Task: estimate the r2SCAN result for KLaP2S6 in P2_1/c (at 300 kelvin).
Answer: wavenumber below which modes carry 50% of the heat in a polycrystal with 100 nm grains 37 1/cm and wavenumber below which modes carry 90% of the heat in a polycrystal with 100 nm grains 74 1/cm

Task: estimate the r2SCAN+rVV10 result for As2BaIn2 in R-3m.
Answer: Ba 5d contribution to N(EF) in states per eV per Ba atom 0.00, In 5s contribution to N(EF) in states per eV per In atom 0.001, In 5p contribution to N(EF) in states per eV per In atom 0.001, As 4s contribution to N(EF) in states per eV per As atom 0.00 and As 4p contribution to N(EF) in states per eV per As atom 0.003

Q: What does r2SCAN give for Ge2MgPr2 in P4/mbm?
A: The average interband contribution to Im(ε) in the 800–2500 nm range is 16.

Q: What does r2SCAN+rVV10 shifted to the HSE06 gap give for Ag3FrS2 in P-3m1?
A: The photon energy hν at the 1 per micron onset of direct absorption is 3.26 eV, the calculated onset energy in excess of the band gap Eg is 0.35 eV, the photon energy hν at the 10 per micron onset of direct absorption is 3.51 eV, the linear absorption coefficient (direct transitions, 589 nm) is 0.00 per μm and the limiting efficiency of a 0.5-micrometre-thick solar cell based on the direct absorption spectrum is 2.2 %.

Task: estimate the HSE06 result for a random alloy of MgSi0.625Ge0.375P2 in I-42d.
Answer: calculated band gap with SOC 2.02 eV and calculated bowing constant of the band gap 0.06 eV

Task: estimate the PET-OMat-S (machine-learned potential) result for Na2AuH5 in I4mm.
Answer: bulk modulus K 18 GPa

Q: What does r2SCAN give for Ge13IrPSi17 in Pm?
A: The per-atom electron population of the occupied Ir(5d) states is 8.1, the occupied Ir 5d band centre relative to EF is -3.08 eV, the per-atom electron population of the occupied Ge(4s) states is 1.3, the occupied Ge 4s band centre relative to EF is -9.49 eV, the per-atom electron population of the occupied Ge(4p) states is 2.7 and the occupied Ge 4p band centre relative to EF is -3.92 eV.

Q: What does r2SCAN, against HSE06's band edges give for interstitial Se in dolomite-type SrSn(BO3)2 in R-3?
A: The EC − ED is 3.77 eV, the acceptor CTL w.r.t. VBM is 3.71 eV and the deepest defect level measured from the nearest band edge is 2.06 eV.